Calculated properties

Zr4GeN2(001) surface (#63), outermost layer a half-occupied layer of ZrGe, subsurface Zr by r²SCAN -> E_surf 2.03 J/m^2
AlFe3Mn4(01-12) surface (#166) by r²SCAN -> E_surf 1.99 J/m^2